First-principles data

DFT (r2SCAN) gives Ir5Ga3B2 in P4/mbm a net magnetic moment of 0.00 μB per formula unit.

DFT (r2SCAN) gives Zn2AsN3 in Cmc21 a net magnetic moment of 0.00 μB per formula unit.

DFT (r2SCAN) predicts that LaCo5P3 in Cmcm has a net magnetic moment of 3.22 μB per formula unit.

DFT (r2SCAN) predicts that alpha-ThSi2-type LaSi2 in I4_1/amd has a net magnetic moment of 0.00 μB per formula unit.

DFT-PBE gives Li7Al in Pm-3 a net magnetic moment of 0.00 μB per formula unit.

DFT (r2SCAN) gives RbBe2PS in P3m1 a net magnetic moment of 0.00 μB per formula unit.

revPBE+D3 gives MoBr3 in Pmmn (remark: in its own antiferromagnetic order) a net magnetic moment of 0.00 μB per formula unit.

r2SCAN+rVV10 gives Al2SbTe in P-3m1 a net magnetic moment of 0.00 μB per formula unit.

DFT (r2SCAN) gives TlY2BiO7 in P-1 a net magnetic moment of 0.00 μB per formula unit.

DFT (r2SCAN) predicts that V2CrRh5 in Cm (remark: doubtful; another spin order may be lower) has a net magnetic moment of 1.27 μB per formula unit.

DFT (r2SCAN) gives Y3TiO6 in R3 (remark: another spin order may be lower) a net magnetic moment of 1.0 μB per formula unit.

RPBE gives perovskite RbCoF3 a net magnetic moment of 0.00 μB per formula unit.

hybrid DFT (HSE06) gives HfCoPt2 in P4/mmm (remark: other calculations of this phase find no net moment) a net magnetic moment of 1.31 μB per formula unit.

PBE+U gives Rb2Mn3O4 in C2/c a net magnetic moment of 0.00 μB per formula unit.

MS-PBEl gives Rh2Ni3 in Immm a net magnetic moment of 4.07 μB per formula unit.

DFT-PBE gives RbMnF4 in P4/mbm a net magnetic moment of 4.00 μB per formula unit.